Crystal, Symmetry, Functional, Result
intermetallic ScFePt6, #123, r²SCAN, absorptive part of the interband relative permittivity at 0.5 eV 34; absorptive part of the interband relative permittivity at 0.75 eV 37; absorptive part of the interband relative permittivity at 1 eV 39; absorptive part of the interband relative permittivity at 1.25 eV 39; absorptive part of the interband relative permittivity at 1.5 eV 36; absorptive part of the interband relative permittivity at 2 eV 36
intermetallic ZrCuIn, #216, r²SCAN, N_4d(E_F) of Zr in states/(eV·Zr atom) 0.087; N_3d(E_F) of Cu in states/(eV·Cu atom) 0.004; N_5s(E_F) of In in states/(eV·In atom) 0.00; N_5p(E_F) of In in states/(eV·In atom) 0.016